Simulation summary

Within vdW-DF3-opt2, CoGaGe (F-43m) is found to have a unit cell volume (Z = 4) of 175.8 Å³.

Within HSE06+D3, BiLaBa2O6 (R-3) is found to have a unit cell volume (hexagonal axes, 30 atoms) of 492.0 Å³.

Within rSCAN, GaMgIr2 (Fm-3m) is found to have a unit cell volume (16 atoms) of 225.0 Å³.

ordered Ge0.5Sn0.5Si2N4 (Pm) was studied in MACE-MPA-0 (machine-learned potential), where its unit cell volume equals 165.8 Å³, its number of atoms in the cell equals 14 and its volume per atom equals 11.85 Å³.

Within DFT (PBEsol), Zn2PdCoN (P4/mmm) is found to have a unit cell volume (5 atoms) of 59.70 Å³.

Within r2SCAN meta-GGA, GaGeSi2N5 (Cm) is found to have a unit cell volume (18 atoms) of 207.0 Å³.

Within optB86b-vdW, In2Se (P-3m1) is found to have a unit cell volume of 82.99 Å³ and a number of formula units Z of 1.

Within r2SCAN meta-GGA, RhNi3H4 (Pm-3m) is found to have a unit cell volume (Z = 1) of 54.24 Å³ and a volume per atom of 6.780 Å³.

Within r2SCAN meta-GGA, β1-ZnNi is found to have a unit cell volume of 23.12 Å³ and a number of formula units Z of 1.

Ni2PtY3 (P4/mmm) was studied in r2SCAN meta-GGA, where its unit cell volume (6 atoms) equals 119.1 Å³ and its volume per atom equals 19.84 Å³.

Within revPBE, LiBH4 (Pnma) (remark: it relaxed far from the starting structure) is found to have a unit cell volume (24 atoms) of 234.2 Å³.

Within HSE06 hybrid DFT, Al6MnLa (P4/mmm) (remark: doubtful) is found to have a unit cell volume (Z = 1) of 159.0 Å³.

In2B2As3Sb (P1) was studied in MACE-MPA-0 (machine-learned potential) (remark: doubtful: it relaxed to a cell whose proportions differ from the given one's by over 8%), where its unit cell volume equals 172.8 Å³ and its number of atoms in the cell equals 8.

NbW2B6 (R-3m) was studied in r2SCAN meta-GGA, where its unit cell volume (hexagonal axes) equals 240.9 Å³ and its number of atoms in the cell equals 27.

UNi2Rb2Se4 (P-1) was studied in r²SCAN+rVV10, where its unit cell volume equals 227.6 Å³ and its number of formula units Z equals 1.

Sn2AgTe3 (Immm) was studied in PET-MAD-S 1.6 (machine-learned potential), where its unit cell volume equals 355.3 Å³ and its number of formula units Z equals 2.

Within SevenNet-l3i5 (machine-learned potential), ordered SrAl0.5Ga0.5Ge (Pmm2) is found to have a unit cell volume (6 atoms) of 154.2 Å³.

Ga4Co3Ti (P4/mmm) was studied in HSE06 hybrid DFT, where its unit cell volume equals 99.71 Å³, its number of formula units Z equals 1 and its volume per atom equals 12.46 Å³.

NaNbS2 (P-6m2) was studied in r²SCANh+SOC, where its unit cell volume equals 71.43 Å³, its number of formula units Z equals 1 and its volume per atom equals 17.86 Å³.

Within SevenNet-l3i5 (machine-learned potential), Al6Ni5Pd (C2/m) is found to have a unit cell volume (24 atoms) of 300.0 Å³ and a volume per atom of 12.50 Å³.

Cs6OTe2 (P-3m1) was studied in r2SCAN meta-GGA, where its unit cell volume equals 387.2 Å³ and its number of formula units Z equals 1.

Within DFT (PBE), Cr5CsTe8 (C2/m) is found to have a unit cell volume of 780.1 Å³ and a number of formula units Z of 2.

Within r2SCAN meta-GGA, Ni3La4C5 (C2/m) is found to have a unit cell volume (Z = 2) of 404.2 Å³.

Within HSE06+D3(BJ), C5H6O2 (P21/c) (remark: doubtful: the cell isn't fully relaxed) is found to have a unit cell volume (Z = 8) of 927.9 Å³.

Within DFT (PBEsol), Sn2Zr3Ca3C2 (P-4m2) is found to have a unit cell volume (10 atoms) of 205.2 Å³.

Ca8PtAg2 (Cm) was studied in r2SCAN meta-GGA, where its unit cell volume equals 723.8 Å³ and its number of atoms in the cell equals 22.

PbK2Br6 (I4/m) was studied in DFT (PBEsol), where its unit cell volume equals 587.6 Å³, its number of atoms in the cell equals 18 and its volume per atom equals 32.64 Å³.

Al4GaInP4As2 (C2) was studied in GFN1-xTB (tight binding), where its unit cell volume equals 538.8 Å³ and its number of atoms in the cell equals 24.

Within SevenNet-l3i5 (machine-learned potential), Sn6AgAu2 (C2/m) is found to have a unit cell volume of 451.6 Å³ and a number of atoms in the cell of 18.

Sb4AlN5 (R3m) was studied in r²SCAN+D3(BJ), where its unit cell volume (hexagonal axes) equals 544.6 Å³ and its number of atoms in the cell equals 30.

La2IrPt3Sb4 (P-4m2) was studied in r2SCAN meta-GGA, where its unit cell volume (10 atoms) equals 228.0 Å³ and its volume per atom equals 22.80 Å³.

Within MACE-MPA-0 (machine-learned potential), Cs2O6BrCl (Cm) is found to have a unit cell volume of 446.2 Å³ and a number of formula units Z of 2.